Calculated properties

Crystal & Symmetry & Case & Method & Remark & Result \\
\hline
Hf6NbSn2 & P-62m & - & DFT (r2SCAN) & - & field gradient Vzz (Nb) 3.11 ×10²¹ V/m²; field gradient's asymmetry (Nb) 0.00; quadrupole coupling size (Nb) 24.1 MHz; highest NQR line (Nb) 4.02 MHz; field gradient Vzz (Sn) 4.06 ×10²¹ V/m²; field gradient's asymmetry (Sn) 0.00 \\
ordered Al2CSe0.5S0.5 & I-4 & cobalt dopant on an aluminum site, under the most favorable growth conditions for the defect & r2SCAN with HSE06 band edges & - & formation energy with Fermi level at valence band top (charge +2) 2.16 eV; formation energy with Fermi level at valence band top (charge +1) 2.38 eV; formation energy with Fermi level at valence band top (charge 0) 3.04 eV; formation energy with Fermi level at valence band top (charge -1) 4.67 eV; formation energy with Fermi level at valence band top (charge -2) 7.76 eV \\
Co3In2O8 & C2/m & - & hybrid DFT (HSE06) & - & theoretical least direct gap 0.85 eV \\
Ba13Sn8Si6As22 & I-42m & In on Sn's site & r2SCAN+rVV10 with HSE06 band edges & further charges may be stable & emission width at 300 K (electron capture at charge 0) 0.27 eV \\
AcCoRhO6 & P312 & - & r2SCAN+U & - & field gradient Vzz (Co) 0.186 ×10²¹ V/m²; field gradient's asymmetry (Co) 0.00; quadrupole coupling size (Co) 1.89 MHz; highest NQR line (Co) 0.405 MHz; field gradient Vzz (Rh) 4.66 ×10²¹ V/m²; field gradient's asymmetry (Rh) 0.00 \\
TiVSnC & P-3m1 & - & DFT (r2SCAN) & - & elastic constant (C11) 263 GPa; elastic constant (C12) 97.1 GPa; elastic constant (C13) 86.0 GPa; elastic constant (C33) 283 GPa; elastic constant (C44) 100 GPa; elastic constant (C14) -2.0 GPa \\
ZnGaAsS & R3m & - & DFT (r2SCAN) & - & vibrational free energy (50 K) 36 meV/atom; vibrational free energy (100 K) 32 meV/atom; vibrational free energy (200 K) 15 meV/atom; vibrational free energy (298 K) -12 meV/atom; vibrational free energy (600 K) -138 meV/atom; vibrational free energy (1000 K) -364 meV/atom \\
molybdenum(IV) telluride (MoTe2) & P-6m2 & - & r2SCAN + SOC & The undoped crystal's own electrons and holes change the coefficient by 10 μV/K or more up to 10¹⁹ per cm³ at 900 K, and the second set's often at heavier doping and lower temperature too. Those values hang on the gap, and on giving electrons and holes the same relaxation time. r2SCAN usually makes a gap too narrow. HSE06 gives these bands a gap of 1.17 eV & undoped carriers of each sign (600 K) 3.2e+16 per cm³; undoped carriers of each sign (900 K) 1.4e+18 per cm³ \\
MnTcO4Br & C2/m & - & hybrid DFT (HSE06) & - & theoretical band gap 2.12 eV \\
CaNiF5 & C2/c & - & r2SCAN+U & - & net moment 0.00 μB/atom \\
bulk Janus 3R-molybdenum sulfoselenide & - & fluorine dopant on a selenium site, under the most favorable growth conditions for the defect & r2SCAN+rVV10 with HSE06 band edges & - & formation energy with Fermi level in mid gap 1.34 eV \\
LaCrO4(OH) & P21/c & - & DFT (r2SCAN) & - & electrons per atom (filled shells, La 5d) 1.0; band centre from the valence band top (filled shells, La 5d) -2.64 eV; electrons per atom (filled shells, La 4f) 0.2; band centre from the valence band top (filled shells, La 4f) -1.74 eV; electrons per atom (filled shells, Cr 3d) 3.9; band centre from the valence band top (filled shells, Cr 3d) -3.74 eV \\